Calculated properties

compound, symmetry, method, result
Li2SnS3, C2/c, r2SCAN+rVV10, shear modulus G 36 GPa; Young's modulus 86 GPa
Sr5Al2As6, Pbam, r2SCAN+rVV10, shear modulus G 35.3 GPa; Young's modulus 85.7 GPa; Poisson coefficient 0.21; density 4.47 g/cm³; bulk modulus 49.9 GPa; Ranganathan–Ostoja-Starzewski anisotropy index 0.09
Ba4CaSb3O12, Im-3m, DFT-r2SCAN, shear modulus G 82.2 GPa; Young's modulus 204 GPa; Poisson coefficient 0.24; density 6.43 g/cm³; bulk modulus 132 GPa; Ranganathan–Ostoja-Starzewski anisotropy index 0.02
Bi2FeO5, Pmc2_1, r2SCAN+U, shear modulus G 43 GPa; Young's modulus 105 GPa